tetragonal GaBeAcO4 (space group I-4, #82)
functional: r2SCAN with spin–orbit coupling
r2SCAN gap with the coupling: 4.23 eV